At the HSEsol level, Sn2Th3Sr4As8 [No. 166] shows a volume of the unit cell (hexagonal axes, Z = 3) of 1437 Å³.